DFT results

At the r²SCAN+U level, Sr3Fe2O4Cl2 (space group I4/mmm) shows a cell volume V of 366.5 Å³ and a number of formula units Z of 2.
According to r2SCAN, Ag3AuSeS (space group I213) has a volume of the conventional unit cell of 971.5 Å³, a number of atoms in the cell of 48 and a volume per atom of 20.24 Å³.
According to SevenNet-0 (machine-learned potential), CrNi4 (space group I4/m) has a volume of the unit cell of 108.7 Å³ and a number of formula units Z of 2.
At the r²SCAN+rVV10 level, HfP2O6F2 (space group P-3m1) shows a unit cell volume of 146.1 Å³ and a number of formula units Z of 1.
According to r2SCAN, MgZn3Hg2Te6 (space group C2) has a volume of the conventional unit cell (Z = 2) of 757.6 Å³ and a volume per atom of 31.57 Å³.
At the MACE-MPA-0 (machine-learned potential) level, KH2PO3Se (space group Cm) shows a volume of the unit cell of 257.6 Å³, a number of atoms in the cell of 16 and a volume per atom of 16.10 Å³.
According to r2SCAN, Sc3AsSe (space group P21/m) has a cell volume of 217.9 Å³ and a number of formula units Z of 2.
At the PBEsol level, ScPt5Ga2 (space group I4/mmm) shows a cell volume V of 240.1 Å³ and a number of atoms in the cell of 16.